Computed values

According to r2SCAN+rVV10, tetragonal CmTe$_2$ in No. 129 has a formation energy with spin-orbit coupling of -1.307 eV/atom and a states at Fermi level with spin-orbit coupling of 0.18 per eV per atom.